Computed values

Hf2ZrNi4Bi2Sb2 (space group I-42m) / r2SCAN shifted to the HSE06 gap / n(0) 4.28 / electronic part of the relative permittivity (εel) 18.3 / n(589 nm) 5.03 / double refraction at long wavelengths 0.007 / birefringence value (Δn) at λ = 589 nm 0.199 / direct-transition absorption onset at α = 1 × 10⁴ cm⁻¹ 1.32 eV
Sn2PtS6 (space group P-31m, No. 162) / rVV10 / harmonic mean of the directional hole effective masses 0.449 mₑ / GH 21.48 GPa / E_Hill 54.27 GPa / elastic constant C11 135.2 GPa / elastic constant C12 32.58 GPa / elastic constant C13 16.82 GPa
IrGe4 (space group P3121), Na substituting for Ge (site 2 of 3), 1 in 24 / HISS / near-Fermi-level density of states (DOS, window half-width ≈ 0.4 eV) 0.186 states/eV per atom
Sr4OBr6 (space group P63mc, No. 186) / r2SCAN meta-GGA / r2SCAN band gap without spin-orbit coupling 5.15 eV
KAgO2 (space group C2/c, No. 15), (001) biaxial strain, ε = +1% / GGA-PBEsol / E_strain 0.556 meV per atom / direction-averaged in-plane stress σip (positive for tension) 0.442 GPa
double perovskite Ba2NiOsO6 / r2SCAN meta-GGA / average spin moment per Ni atom including induced moments 1.99 μ_B / average spin moment per Os atom including induced moments 1.98 μ_B
c-In2O3, H–Zr defect pair (H(i)–Zr(In)) / HSE06 hybrid DFT / total magnetic moment in charge state +2 0 μ_B
C12H9Cl4NO2 (space group P-1, No. 2) / r2SCAN+rVV10 / mean atomic volume 11.3 A^3/atom
SrScPO (space group Pmc21, No. 26) / r2SCAN meta-GGA / electron effective mass 1.10 mₑ
CuAl2B2 (space group P4/mbm, No. 127) / GGA-PBEsol / bulk elastic modulus 162 GPa
distorted 1T-NbTe2 / r2SCAN+rVV10 / interband ε2 at 0.5 eV 34 / interband ε2 at 0.75 eV 25 / interband ε2 at 1 eV 19 / interband ε2 at 1.25 eV 14 / interband ε2 at 1.5 eV 14 / interband ε2 at 2 eV 12
DyPaMoO6 (space group P42nm, No. 102) / r2SCAN meta-GGA / mean atomic volume 13.9 A^3/atom
TiGeO4 (space group P21/c, No. 14) / r2SCAN meta-GGA / shear modulus G 131 GPa / Young's modulus (Y) 333 GPa
(001)-oriented monoclinic NiP2 surface, P termination above Ni / r2SCAN meta-GGA / surface formation energy 1.89 J m-2
BaSr4Au2O8 (space group I4/mmm, No. 139), 300 K / r2SCAN meta-GGA / phonon frequency below which 50% of the heat is carried 48 1/cm / phonon frequency below which 90% of the heat is carried 189 1/cm
Ca4Bi6O13 (space group Amm2) / r2SCAN meta-GGA / highest longitudinal-optic (LO) polar mode frequency 715 1/cm
Pd4Se(001) on CaGeN2(110) / r2SCAN+rVV10 / shortest nearest-neighbor distance across the interface 2.12 Å / interfacial dipole 1.14 eV
Sc5Sb4Se (space group I4/m, No. 87) / LAK / near-Fermi-level density of states (DOS, window half-width ≈ 0.2 eV) 0.253 states/eV per atom
Ba3ZnON2 (space group P4/mmm, No. 123), Mn incorporated on the Zn sublattice / r2SCAN with HSE06 band edges (remark: further charges may be stable) / trap level Et − Ev (2+/1+) 0.11 eV / trap depth Ec − Et (2+/1+) 1.18 eV / trap level Et − Ev (1+/0) 0.71 eV / trap depth Ec − Et (1+/0) 0.58 eV
zinc-blende AlSb, +2% uniaxial deformation along [110], cell otherwise fixed / r2SCAN meta-GGA / average distance from each atom to its closest neighbor 2.688 Å / minimum distance from Al to its nearest neighbors 2.688 Å / maximum first-shell bond length around aluminum 2.704 Å
La2Mg4NiPt (space group Amm2) / r2SCAN meta-GGA / real part of the dielectric function at 633 nm -4.9 / imaginary permittivity ε″ at 633 nm 25
CuZnGaSe3 (space group Cm, No. 8), Ga-on-Zn antisite / HSE06 hybrid DFT / trap level Et − Ev (1+/0) 1.18 eV / trap depth Ec − Et (1+/0) 0.01 eV
ZnInAsTe (space group R3m, No. 160) / derived from AMSET without the carriers' screening of phonons (r2SCAN's bands fitted to HSE06's, with spin-orbit coupling), and from the phonons' Boltzmann equation (r2SCAN+rVV10) / figure of merit zT at 600 K and optimal hole doping, with κl scaled from its 300 K value 0.193
Sr3BN3 (space group P4/mmm) / r2SCAN shifted to the HSE06 gap / theoretical onset–gap separation (E_onset − E_gap) 0.56 eV / direct-transition absorption onset at α = 10 × 10⁴ cm⁻¹ 2.76 eV / optical absorption coefficient for vertical transitions at a wavelength of 589 nm 2.3 per μm / ideal solar cell efficiency for a 0.5 μm thick absorber with direct absorption only 17.6 %
ScSi4B18C (space group C2/m, No. 12), 600 K / r2SCAN meta-GGA / median phonon mean free path for heat conduction 30 nm / median group velocity of heat-carrying phonons 5.1 km s⁻¹ / median phonon scattering time for heat-carrying modes 6.5 ps
kosnarite (KZr2(PO4)3) / r2SCAN meta-GGA / average volume of potassium atoms by Bader partitioning 21.3 Å^3 / average volume of zirconium atoms by Bader partitioning 10.0 Å^3 / average volume of phosphorus atoms by Bader partitioning 2.8 Å^3 / average volume of oxygen atoms by Bader partitioning 17.3 Å^3
MnFeB (space group P4/mbm, No. 127), superlattice period 1 + 1 / PBEsol+DMFT / theoretical E_gap 0.00 eV
Zr2SiGeO8 (space group I-4m2) / GGA-PBEsol / bulk elastic modulus 212 GPa
Y3NiAg2In3 (space group P-62m, No. 189) / r2SCAN meta-GGA / (ρλ)_max (worst transport axis) 32.3 ×10⁻¹⁶ Ω m²
YAgAl2 (space group R-3m, No. 166) / r2SCAN meta-GGA / optical absorption per unit volume of a small spherical particle in water between 400 and 700 nm 14 μm²/μm³ / optical absorption per unit volume of a small spherical particle in water between 700 and 1350 nm 6.4 μm²/μm³
MgLa2Zn3Al4 (space group P-4m2), neutral Zn interstitial, 30-atom cell / r2SCAN+SOC / near-Fermi-level density of states (DOS, window half-width ≈ 0.4 eV) 0.283 states/eV per atom
KNa2Ag3P2 (space group R-3m, No. 166) / r2SCAN shifted to the HSE06 gap / theoretical onset–gap separation (E_onset − E_gap) 0.11 eV / direct-transition absorption onset at α = 10 × 10⁴ cm⁻¹ 1.92 eV / optical absorption coefficient for vertical transitions at a wavelength of 589 nm 23 per μm / ideal solar cell efficiency for a 0.5 μm thick absorber with direct absorption only 29.1 %